Calculated properties

compound & space group & theory & remark & result \\
\hline
InN(10-10) on top of CaPtF$_{6}$(01-12) & - & r2SCAN+rVV10 & - & work of separation 1.00 J m-2; shortest distance across the interface 2.20 Å; interface dipole -0.44 eV \\
tetragonal ZnPdCa$_{4}$ & P4/mmm & r2SCAN & - & plasma frequency 3.93 eV; Fermi velocity v$_{F}$ (rms) 5.20 ×10⁵ m/s; ρλ 19.0 ×10⁻¹⁶ Ω m²; smallest principal plasma frequency 3.64 eV; plasma frequency along the direction where it is highest 4.45 eV; ρ$_{0λ}$ along the best axis 16.6 ×10⁻¹⁶ Ω m² \\
tetragonal AuRh$_{2}$Cr & P4/mmm & r2SCAN & - & zz component of the Cr electric-field-gradient tensor in its principal axis system -1.42 ×10²¹ V/m²; EFG asymmetry (Cr) 0.00; absolute value of the nuclear quadrupole coupling constant of chromium 5.17 MHz; highest NQR transition frequency for Cr 2.58 MHz; zz component of the Rh electric-field-gradient tensor in its principal axis system 0.51 ×10²¹ V/m²; EFG asymmetry (Rh) 0.00 \\
Pm-3m TiIr3(111) on R-3c AlF3(0001) & - & r2SCAN+rVV10 & this method failed a lab check: work of separation & work of separation 1.04 J m-2 \\
tetragonal MnZnSi$_{4}$O$_{10}$ & P4/ncc & r2SCAN+U & - & effective hole mass parallel to the ab plane 7.1 m_0 \\
wurtzite gallium phosphide & - & r2SCAN & - & average Bader volume of Ga 14.7 Å³; average Bader volume of P 25.8 Å³ \\
BaMn2Sb2 & Fmmm & r2SCAN & doubtful: it relaxed to a cell whose proportions differ from the given one's by over 8% & mean atomic volume 28.8 Å³ per atom \\
rhombohedral GaIn$_{3}$ScN$_{5}$ & R3m & PET-OMat-S (machine-learned potential) & - & lowest optical phonon frequency at Γ (imaginary shown as negative) 51.93 cm-1; κ$_{l}$,avg (300 K) 40.41 W/m·K; lattice thermal conductivity perpendicular to the c axis at room temperature 49.38 W/m·K; c-axis lattice thermal conductivity at room temperature 22.47 W/m·K; isotopically pure lattice thermal conductivity κ$_{pure}$ at room temperature, averaged over x, y and z 40.95 W/m·K \\